Calculated properties

ZrSeS/WSe2 bilayer was studied in HSE06 with r2SCAN's spin-orbit shift, where its calculated band gap of WSe2 equals 1.72 eV and its calculated band gap of ZrSeS equals 1.38 eV.
Within HSE06 with r2SCAN's spin-orbit shift, In2Se3-tet on SnS is found to have a calculated band gap of SnS of 2.13 eV and a calculated band gap of In2Se3-tet of 1.50 eV.